Formula & Space group & Functional & Remark & Result \\
\hline
(PHClF)(PCl2F) & P1 & r²SCAN+D4 & - & total magnetic moment per formula unit 0.00 μB \\
CrP (chromium phosphide) & I4/mmm & TPSS & - & net moment per formula unit 0.00 μB \\
Fe$_{4}$Pd & I4/mmm & r2SCAN & the magnetic order is undecided & magnetic moment per formula unit 0.00 μB \\
CoAuAl & F$\bar{4}$3m & optB88-vdW & not the ground state & total magnetic moment 1.42 μB per formula unit \\
Ta$_{4}$H$_{3}$Se$_{2}$S$_{6}$ & P$\bar{6}$m2 & r2SCAN & - & net moment per formula unit 0.00 μB \\
MgNiSi & P4/nmm & r2SCAN & - & net moment 0.00 μB/formula unit \\
La$_{2}$WO$_{6}$ & I$\bar{4}$2m & r2SCAN & - & magnetic moment 0.00 μB per formula unit \\
Ti$_{6}$Al$_{2}$H & Fm$\bar{3}$m & r2SCAN & - & total magnetic moment 0.00 μB per formula unit \\
RbCuAlN2 & P-4m2 & r2SCAN & another spin order may be lower & total magnetization per formula unit 0.98 μB \\
Ni$_{13}$Al$_{4}$Sb$_{2}$Si$_{2}$O$_{28}$ & C2/m & r²SCAN+U & - & total spin moment 14.00 μB per formula unit \\
VSnS$_{2}$Se$_{2}$ & Pm & PBE+D3(BJ) & another spin order may be lower & magnetic moment per formula unit 0.73 μB \\
L21 TaCo$_{2}$Al & - & TM & - & net magnetic moment 2.0 μB per formula unit \\
TaMoMnFe$_{3}$ & P6$_{3}$mc & r2SCAN & - & net moment per formula unit 0.00 μB \\
Fe$_{4}$CoMn$_{3}$ & P4/mmm & HSE06 & another spin order may be lower & total magnetization per formula unit 26.13 μB \\
Fe$_{2}$As (diiron arsenide) & Amm2 & r2SCAN & - & total magnetization per formula unit 0.00 μB \\
Ti$_{6}$Sb$_{2}$N & P$\bar{3}$m1 & r2SCAN & the magnetic order is undecided & total magnetic moment 0.31 μB per formula unit \\
delta-manganese orthogermanate & - & r²SCAN+U & - & total spin moment per formula unit 0.00 μB \\
TaWB$_{3}$ & Cmcm & PBEsol & - & total magnetic moment per formula unit 0.00 μB \\
MnCoC$_{2}$O$_{6}$ & R$\bar{3}$ & HSE03 & another spin order may be lower & total spin moment 2.0 μB per formula unit \\
Gd$_{6}$CoTe$_{2}$ & P$\bar{6}$2m & PBE & - & net moment per formula unit 45.23 μB \\
HfSe$_{3}$ (hafnium triselenide) & P2$_{1}$/m & r²SCAN+rVV10 & - & total magnetization per formula unit 0.00 μB \\
NiPd2Co & I4/mmm & LDA & - & magnetic moment per formula unit 3.14 μB \\
ZnMn$_{2}$Se$_{4}$ & Fd$\bar{3}$m & PBEsol & - & total magnetic moment 7.42 μB/formula unit \\
FeCr3C4 & Pmmm & r2SCAN & another spin order may be lower & total magnetic moment 7.09 μB/formula unit \\
Na$_{2}$CdSiO$_{4}$ & I$\bar{4}$2m & r2SCAN & - & total spin moment 0.00 μB per formula unit \\
Cs$_{3}$Sn$_{2}$I$_{3}$Cl$_{4}$ & I4/mmm & HSE06 & - & magnetic moment per formula unit 0.00 μB \\
MgBeF4 & Cmcm & r2SCAN & - & total spin moment per formula unit 0.00 μB \\
KCoCrF$_{6}$ & P$\bar{1}$ & r²SCAN+U & - & net magnetic moment 0.00 μB/formula unit \\
La$_{3}$B$_{2}$N$_{3}$ & P2/m & PBEsol & - & magnetic moment 0.00 μB/formula unit \\
Ca4IrN3 & P21/m & PBEsol & - & net moment 0.00 μB/formula unit \\
O1-nickel dioxide & P$\bar{3}$m1 & r²SCAN+U & - & total spin moment per formula unit 0.00 μB \\
In$_{6}$Te$_{2}$Se$_{7}$ & Cm & r²SCAN+rVV10 & - & magnetic moment 0.00 μB per formula unit \\